Computed values

| Crystal | Symmetry | Case | Theory | Remark | Result |
|---|---|---|---|---|---|
| C2/m Ni3Sn4(001) on I-42d CuInSe2(110) | - | - | r²SCAN+rVV10 | - | shortest distance across 2.41 Å; interface dipole -0.32 eV |
| MgCdSeS | No. 160 | (10-14) face, Cd termination above Se, from the bulk band edges | r²SCAN+rVV10 | - | surface electron affinity 3.71 eV |
| La2CoRuGe2 | No. 115 | - | r²SCAN | - | elastic constant (C11) 148 GPa; elastic constant (C12) 49.6 GPa; elastic constant (C13) 41.0 GPa; elastic constant (C33) 73.4 GPa; elastic constant (C44) 23.1 GPa; elastic constant (C66) 87.1 GPa |
| Ru–ZnS(110) interface | - | - | r²SCAN with HSE06 band edges | this method failed a lab check: a barrier's change between two contacts on one III–V crystal; this method failed a lab check: a barrier's change between two nitrides or other such compounds on Si or Ge | electron barrier 1.34 eV; hole barrier 2.02 eV |
| AlHI | No. 2 | - | r²SCAN+rVV10 | - | energy above hull 71 meV/atom; cohesive energy 2.80 eV/atom; density 3.46 g/cm³; formation energy with spin-orbit coupling -0.283 eV/atom |
| magnesium aluminate (MgAl2O4) | No. 156 | T = 600 K | r²SCAN | - | frequency below which heat is carried in 100 nm grains (50%) 128 cm-1; frequency below which heat is carried in 100 nm grains (90%) 274 cm-1 |
| PrCu2Sn2 | No. 129 | - | r²SCAN | - | density 7.96 g/cm³ |
| HfZr2S6 | No. 162 | 2D sheet, number of layers: 1 | HSE06+BSE | - | binding energy of the lowest direct exciton 0.759 eV; energy of the lowest bright exciton 1.979 eV |